compound, symmetry, case, theory, remark, result
LaYTa2O8, P2, +1.2% shear strain between [010] and [001], HSE06, -, mean nearest-neighbour distance 1.987 Å; shortest Y–X distance (X in the first shell) 2.283 Å; maximum first-shell Y–neighbour separation r_max 2.692 Å
Lu2BiO2, -, "(101) film, about 7 Å thick (on the ordered crystal's own axes), with Y for the outermost Lu", PBEsol, -, mean nearest-neighbour distance 2.341 Å; separation of the outermost nuclei along the surface normal 5.795 Å; d_NN between a substituted site and the rest of the film 2.094 Å
Ti2Ta5, I4/mmm, "-3.6% biaxial strain in the (100) plane, other dimensions held", r2SCAN, -, mean nearest-neighbour distance 2.775 Å; shortest Ti–X distance (X in the first shell) 2.755 Å; maximum first-shell Ti–neighbour separation r_max 3.313 Å
Cd3Be2STe4, Cm, +4.5% shear strain between [010] and [100], HSE06, -, mean nearest-neighbour distance 2.475 Å; shortest Cd–X distance (X in the first shell) 2.564 Å; maximum first-shell Cd–neighbour separation r_max 2.864 Å
PbLa₂SrO₆, "R-3, no. 148", lattice parameters set to SrLa₂SnO₆ values, r2SCAN, -, mean nearest-neighbour distance 2.210 Å; average distance from the Pb site to its 6 nearest neighbors 2.148 Å
Ge₉C, "R3m, no. 160", "ε = +1.6% along [0001], all other strain components zero", r2SCAN, -, mean nearest-neighbour distance 2.323 Å; shortest Ge–X distance (X in the first shell) 2.000 Å; maximum first-shell Ge–neighbour separation r_max 2.489 Å
WVSe4, Cmm2, on the lattice of WMoSe4, r²SCAN+rVV10, -, mean nearest-neighbour distance 2.496 Å; average distance from the V site to its 6 nearest neighbors 2.492 Å
ZnS, "P3m1, no. 156", +1.8% [0001]/[1-100] shear strain, r2SCAN, -, mean nearest-neighbour distance 2.331 Å; shortest Zn–X distance (X in the first shell) 2.329 Å; maximum first-shell Zn–neighbour separation r_max 2.338 Å
AgTeI (010), "C2/m, no. 12", slab thickness = 10.5 Å, r2SCAN, -, mean nearest-neighbour distance 2.738 Å; distance between the top and bottom atomic planes of the slab 9.217 Å; separation of the closest pair of atoms 2.662 Å
SnAg₃ (0001), "P6₃/mmc, no. 194", slab thickness = 4.7 Å, r2SCAN, -, mean nearest-neighbour distance 2.947 Å; distance between the top and bottom atomic planes of the slab 2.406 Å; separation of the closest pair of atoms 2.947 Å
Fr2Se, -, "(110) film, about 15 Å thick, with Cs for the outermost Fr", PBEsol, -, mean nearest-neighbour distance 3.576 Å; separation of the outermost nuclei along the surface normal 11.84 Å; d_NN between a substituted site and the rest of the film 3.572 Å
ilmenite TiNiO₃, -, "ε = -1.5% along [0001], all other strain components zero", HSE06, not the ground state, mean nearest-neighbour distance 1.891 Å; shortest Ti–X distance (X in the first shell) 1.855 Å; maximum first-shell Ti–neighbour separation r_max 2.079 Å
YAgAl, P-62m, on the lattice of YCuAl, r2SCAN, -, mean nearest-neighbour distance 2.734 Å; mean first-shell distance at the Ag site 2.787 Å
TiZnBi, -, "(001) film, about 14 Å thick ({001} on the underlying tetragonal axes), with Sn for the outermost Bi", PBEsol, -, mean nearest-neighbour distance 2.771 Å; separation of the outermost nuclei along the surface normal 10.86 Å; d_NN between a substituted site and the rest of the film 2.876 Å
InMnNb₂, "P4/mmm, no. 123", -1.5% biaxial (001) strain at constant perpendicular cell length, r2SCAN, -, mean nearest-neighbour distance 2.669 Å; shortest In–X distance (X in the first shell) 2.911 Å; maximum first-shell In–neighbour separation r_max 3.103 Å
PdCs₂F₆, "Fm-3m, no. 225", lattice parameters set to Fr₂PdF₆ values, HSE06, -, mean nearest-neighbour distance 2.224 Å; average distance from the Cs site to its 12 nearest neighbors 3.320 Å
K2Pd3Te4, Fmmm, "(001) surface, 13.5 Å film", HSE06, -, mean nearest-neighbour distance 2.877 Å; distance between the top and bottom atomic planes of the slab 10.69 Å; separation of the closest pair of atoms 2.614 Å
AlCuPtMn (110), "F-43m, no. 216", slab thickness = 8.5 Å, PBEsol, -, mean nearest-neighbour distance 2.549 Å; distance between the top and bottom atomic planes of the slab 6.591 Å; separation of the closest pair of atoms 2.516 Å
Au₂PtIn₃, "P4/mmm, no. 123", lattice parameters set to Mg₃PtAu₂ values, PBEsol, -, mean nearest-neighbour distance 2.773 Å; average distance from the In site to its 14 nearest neighbors 2.969 Å
pyrite-type PbO₂, "Pa-3, no. 205", +4.5% [110]/[001] shear strain, r2SCAN, -, mean nearest-neighbour distance 2.171 Å; shortest O–X distance (X in the first shell) 2.154 Å; maximum first-shell O–neighbour separation r_max 2.234 Å
Pd₂BaAsSb, "I4/mmm, no. 139", +6.75% [001]/[110] shear strain, r2SCAN, -, mean nearest-neighbour distance 2.772 Å; shortest Sb–X distance (X in the first shell) 2.715 Å; maximum first-shell Sb–neighbour separation r_max 2.992 Å
Ba2H3Br, P-3m1, on the lattice of Ba2H3I, r2SCAN, -, mean nearest-neighbour distance 2.832 Å; average distance from the Br site to its 20 nearest neighbors 4.005 Å
Ca₂NCl, "R-3m, no. 166", +4.5% [1-100]/[11-20] shear strain, PBEsol, -, mean nearest-neighbour distance 2.510 Å; shortest Cl–X distance (X in the first shell) 2.898 Å; maximum first-shell Cl–neighbour separation r_max 2.948 Å
PtRu₄Hf, "F-43m, no. 216", lattice parameters set to HfCo₄Pt values, r2SCAN, -, mean nearest-neighbour distance 2.517 Å; average distance from the Ru site to its 6 nearest neighbors 2.393 Å